Calculated properties

Formula & Symmetry & Functional & Result \\
\hline
orthorhombic ordered Cs$_{0.75}$Rb$_{0.25}$Au & Pmmm & r²SCAN & mean Bader charge (Cs) 0.76 e; mean Bader charge (Rb) 0.79 e; mean Bader charge (Au) -0.77 e \\
monoclinic C$_{8}$H$_{5}$NO$_{8}$U & C2/c & r²SCAN+rVV10 & mean Bader charge (N) -1.36 e; mean Bader charge (H) 0.24 e; mean Bader charge (U) 3.08 e; mean Bader charge (C) 0.78 e; mean Bader charge (O) -1.15 e \\